{"formula": "MnTi2(PO4)3", "sg": "R-3c", "xc": "r²SCAN+U", "remark": "has imaginary modes", "softest phonon mode frequency (negative if unstable) [1/cm]": -278}